{"compound": "C₁₂H₆N₂S₃", "space_group": "P-1, triclinic", "method": "HSE06", "theoretical direct band gap [eV]": 2.70, "theoretical band gap with SOC [eV]": 2.69}
{"compound": "BaSrMnS₃", "space_group": "Cmcm, orthorhombic", "method": "HSE06", "theoretical direct band gap [eV]": 2.77}
{"compound": "Ra2SrTi2O7", "space_group": "I4/mmm", "method": "HSE06", "theoretical direct band gap [eV]": 3.54, "theoretical band gap with SOC [eV]": 3.37}
{"compound": "Ba₇Ru₂O₁₂", "space_group": "P2₁2₁2, orthorhombic", "method": "HSE06", "theoretical direct band gap [eV]": 2.86}
{"compound": "SrMgSi", "space_group": "Pnma", "method": "GW (G0W0@HSE06)", "theoretical direct band gap [eV]": 0.51, "quasi-particle pole strength at the valence band top": 0.75, "quasiparticle weight at the conduction band minimum": 0.76, "theoretical band gap with SOC [eV]": 0.50, "theoretical minimum vertical band gap in the presence of SOC [eV]": 0.50}
{"compound": "WO(PO₄)F", "space_group": "P-1, triclinic", "method": "HSE06+D3", "theoretical direct band gap [eV]": 4.83, "theoretical band gap with SOC [eV]": 4.74, "D_calc [g/cc]": 5.04, "energy relative to competing phases [meV per atom]": -2}
{"compound": "C₇H₉CuIN", "space_group": "C2/c, monoclinic", "method": "r²SCAN+rVV10", "theoretical direct band gap [eV]": 1.54, "theoretical band gap with SOC [eV]": 1.49}
{"compound": "BiCuSn₃Se₅", "space_group": "P3m1, trigonal", "method": "HSE06", "theoretical direct band gap [eV]": 0.20, "D_calc [g/cc]": 6.45}
{"compound": "V₃Mo(PO₄)₆", "space_group": "P1, triclinic", "method": "HSE06", "theoretical direct band gap [eV]": 0.76}
{"compound": "Cs₂Sr₂HfTi₂O₈F₂", "space_group": "Fmm2, orthorhombic", "method": "HSE06", "theoretical direct band gap [eV]": 4.76}
{"compound": "Eu3In2P4", "space_group": "Pnnm", "method": "HSE06", "theoretical direct band gap [eV]": 0.26, "lab value": "band gap 0.5 eV (approximate, from Eg/2kT fit over 130-300 K, resistivity vs temperature)"}
{"compound": "ordered In₀.₅Al₀.₅Se", "space_group": "P-1, triclinic", "method": "HSE06", "theoretical direct band gap [eV]": 1.58, "theoretical band gap with SOC [eV]": 1.03}